DFT results

r2SCAN meta-GGA gives MgIr2Al2 [P4/mbm] an interband contribution to ε2 at 0.5 eV of 45, an interband contribution to ε2 at 0.75 eV of 29, an interband contribution to ε2 at 1 eV of 21, an interband contribution to ε2 at 1.25 eV of 30, an interband contribution to ε2 at 1.5 eV of 19 and an interband contribution to ε2 at 2 eV of 15.
r2SCAN meta-GGA gives tetragonal Sc2MgRh2 [P4/mbm] an interband contribution to ε2 at 0.5 eV of 99, an interband contribution to ε2 at 0.75 eV of 74, an interband contribution to ε2 at 1 eV of 35, an interband contribution to ε2 at 1.25 eV of 23, an interband contribution to ε2 at 1.5 eV of 16 and an interband contribution to ε2 at 2 eV of 15.
r2SCAN meta-GGA gives La2MgRu2 [C2/c] an interband contribution to ε2 at 0.5 eV of 63, an interband contribution to ε2 at 0.75 eV of 34, an interband contribution to ε2 at 1 eV of 26, an interband contribution to ε2 at 1.25 eV of 27, an interband contribution to ε2 at 1.5 eV of 30 and an interband contribution to ε2 at 2 eV of 23.
r2SCAN meta-GGA gives orthorhombic Mg4Ag5 [Immm] an interband contribution to ε2 at 0.5 eV of 108, an interband contribution to ε2 at 0.75 eV of 36, an interband contribution to ε2 at 1 eV of 14, an interband contribution to ε2 at 1.25 eV of 7.5, an interband contribution to ε2 at 1.5 eV of 5.6 and an interband contribution to ε2 at 2 eV of 9.4.
r2SCAN meta-GGA gives hexagonal Zr5BBi3 [P6_3/mcm] an interband contribution to ε2 at 3 eV of 15 and an interband contribution to ε2 at 5 eV of 12.
r2SCAN meta-GGA gives monoclinic Ca5Ge4 [C2/m] an interband contribution to ε2 at 3 eV of 15 and an interband contribution to ε2 at 5 eV of 5.9.
r2SCAN meta-GGA predicts that PdZn2 [Cmcm] has an interband contribution to ε2 at 0.5 eV of 71, an interband contribution to ε2 at 0.75 eV of 39, an interband contribution to ε2 at 1 eV of 24, an interband contribution to ε2 at 1.25 eV of 19, an interband contribution to ε2 at 1.5 eV of 14 and an interband contribution to ε2 at 2 eV of 8.7.
r2SCAN meta-GGA predicts that NiGe2 [Cmce] has an interband contribution to ε2 at 3 eV of 20 and an interband contribution to ε2 at 5 eV of 12.
r2SCAN meta-GGA predicts that tetragonal Cu5ZnAl2 [P4/mmm] has an interband contribution to ε2 at 3 eV of 16 and an interband contribution to ε2 at 5 eV of 6.1.
r2SCAN meta-GGA predicts that LaMg11Ag [C2/m] has an interband contribution to ε2 at 0.5 eV of 108, an interband contribution to ε2 at 0.75 eV of 70, an interband contribution to ε2 at 1 eV of 51, an interband contribution to ε2 at 1.25 eV of 44, an interband contribution to ε2 at 1.5 eV of 39 and an interband contribution to ε2 at 2 eV of 17.
r2SCAN meta-GGA gives orthorhombic La2AlGe3 [Pmm2] an interband contribution to ε2 at 0.5 eV of 63, an interband contribution to ε2 at 0.75 eV of 70, an interband contribution to ε2 at 1 eV of 56, an interband contribution to ε2 at 1.25 eV of 34, an interband contribution to ε2 at 1.5 eV of 27 and an interband contribution to ε2 at 2 eV of 14.
r2SCAN meta-GGA predicts that Mg2Rh6C [Fm-3m] has an interband contribution to ε2 at 3 eV of 12 and an interband contribution to ε2 at 5 eV of 5.6.